DFT results

C₂₀H₁₀ClFN₂O (space group P1̄) / r2SCAN+rVV10 / effective mass m_n* for electrons 2° away from the a axis: 3.0 m₀ / electron effective mass m* along a direction tilted 10° from the reciprocal axis b*: 29 m₀
K₂AgSb₃O₉ (space group Pn3̄), V_Sb, in the growth that favours it most / r2SCAN with HSE06 band edges / E_f(q = 0, E_F = E_VBM): 8.30 eV / E_f(q = -1, E_F = E_VBM): 8.94 eV / E_f(q = -2, E_F = E_VBM): 11.05 eV / E_f(q = -3, E_F = E_VBM): 14.29 eV / E_f(q = -4, E_F = E_VBM): 17.60 eV